Calculated properties

* amorphous SiNO (atomic ratio Si:N:O = 40:40:20), Te replacing Si, mean over sites: HSE (remark: this method missed its lab check in oxides; a learned potential made the glass) vertical level above valence band (charge +2 to +1) 1.90 eV, vertical level below conduction band (charge +2 to +1) 2.88 eV, vertical level above valence band (charge -1 to 0) 1.93 eV, vertical level below conduction band (charge -1 to 0) 2.75 eV
* Ni₃MgB (No. 221): r²SCAN formation energy -0.23 eV/atom
* La6MoO12 (R-3): HSE calculated band gap 3.92 eV
* Pd₂₀Ce₃Si₆ (No. 225): r²SCAN volume 16.1 Å³/atom
* ZnSrBaP₂ (No. 36): r2SCAN with spin–orbit coupling (remark: The undoped crystal's own electrons and holes change the coefficient by 10 μV/K or more up to 10¹⁸ per cm³ at 900 K, and the second set's often at heavier doping and lower temperature too. Those values hang on the gap, and on giving electrons and holes the same relaxation time. r2SCAN usually makes a gap too narrow. HSE06 gives these bands a gap of 1.28 eV) undoped Seebeck coefficient (a, 600 K) -301 μV/K, undoped Seebeck coefficient (a, 900 K) -267 μV/K, undoped Seebeck coefficient (b, 600 K) 139 μV/K, undoped Seebeck coefficient (b, 900 K) 99 μV/K, undoped Seebeck coefficient (c, 600 K) -118 μV/K
* CdZnS2 (Pmc21), Cd vacancy: r2SCAN with HSE06 band edges (remark: further charges may be stable) zero phonon line (electron capture at charge -1) 1.45 eV, relaxation energy (electron capture at charge -1) 0.33 eV, mean phonon energy (electron capture at charge -1) 23 meV, lower bound on the Huang Rhys factor (electron capture at charge -1) 14.4, classical barrier to nonradiative capture (electron capture at charge -1) 0.95 eV, emission peak if radiative (electron capture at charge -1) 1.12 eV
* CdCuF₄ (112) (No. 140), terminated by F over 2 F, from the bulk band edges: r²SCAN surface ionization energy 7.52 eV
* ZnNpF₆·3H₂O (No. 15): r2SCAN+U nearest neighbours (O–H) 0.97 Å, nearest neighbours (H–F) 1.68 Å, nearest neighbours (Zn–F) 2.00 Å, nearest neighbours (Np–F) 2.24 Å